Calculated properties

compound & symmetry & system & method & remark & result \\
\hline
orthorhombic calcium zinc hafnium nitride CaZnHf2N4 & Cmcm, #63 & - & r²SCAN & - & energy offset between the first and second valence bands 0.01 eV \\
monoclinic AsBi3Se2 & C2/c, #15 & - & r2SCAN+rVV10 & - & average volume per atom 27.3 Å³/atom \\
Sr3Zn2Si3 & Cmcm & - & r²SCAN & - & unscreened Drude plasma energy 2.19 eV; minimum unscreened plasma energy over polarizations 1.43 eV; lowest plasmon excitation energy 12.15 eV; solar absorptance at zero transmittance 56 %; visible light transmittance of a 10 nm film 30 %; hyperbolic window width 0.10 eV \\
tetragonal Fr-Eu-Bi compound FrEuBi & P4/nmm, #129 & - & r2SCAN+rVV10 & - & Bi 6p-band center vs. VBM (occupied states) -1.63 eV \\
trigonal ordered Ge0.75Si0.25O2 & P3_221, #154 & silicon antisite on the germanium site (Si_Ge), site 6c at 0.23 0.73 0.01, in the growth that favours it most & r2SCAN with HSE06 band edges & Its formation energy is below zero at every Fermi level, so either the crystal takes up this defect in bulk, or a competing phase that would limit it isn't listed & defect formation energy with EF halfway between the VBM and CBM -0.27 eV \\
NaLi2Sr8Cu2Si4Cl5 & R-3m & - & r2SCAN+rVV10 & - & K0 35 GPa \\
tetragonal Nb-Cu compound Nb3Cu2 & I4/mmm, #139 & - & r²SCAN & - & ΔEf 0.04 eV atom⁻¹ \\
HfNb5C4 & C2/m & - & r²SCAN & - & ΔEf -0.65 eV atom⁻¹ \\